First-principles data

With r²SCAN, we obtain for Ba4AgSb3O12 in Im-3m an antimony electric field gradient (EFG) asymmetry parameter of 0.00, a Sb quadrupolar coupling magnitude of 407 MHz and a Sb NQR frequency ν_NQR (highest line) of 122 MHz.
With r²SCAN, we obtain for WPt2Ag in P4/mmm, tetragonal a tungsten electric field gradient (EFG) asymmetry parameter of 0.00, an EFG V_zz (Ag) of 2.79 ×10²¹ V/m² and a silver electric field gradient (EFG) asymmetry parameter of 0.00.
Calculations on Hg2Ta2O7 in Fd-3m, cubic with r²SCAN yield a tantalum electric field gradient (EFG) asymmetry parameter of 0.00.
Calculations on CoNi4Ir in P-1 with r²SCAN yield a cobalt electric field gradient (EFG) asymmetry parameter of 0.94.
With r²SCAN, we obtain for HfPt5Al in P4/mmm, tetragonal a hafnium electric field gradient (EFG) asymmetry parameter of 0.00, an EFG V_zz (Al) of 0.20 ×10²¹ V/m² and an aluminum electric field gradient (EFG) asymmetry parameter of 0.00.
Calculations on Cu3WSe4 in P-43m, cubic with r²SCAN yield a selenium electric field gradient (EFG) asymmetry parameter of 0.00.
With r²SCAN, we obtain for WNiRhPt3 in Cmcm, orthorhombic a rhodium electric field gradient (EFG) asymmetry parameter of 0.99.
With r²SCAN, we obtain for Pt3GeBi2 in Cmcm, orthorhombic a germanium electric field gradient (EFG) asymmetry parameter of 0.99, a Ge quadrupolar coupling magnitude of 25.0 MHz, a Ge NQR frequency ν_NQR (highest line) of 3.82 MHz, an EFG V_zz (Bi) of -9.37 ×10²¹ V/m² and a bismuth electric field gradient (EFG) asymmetry parameter of 0.85.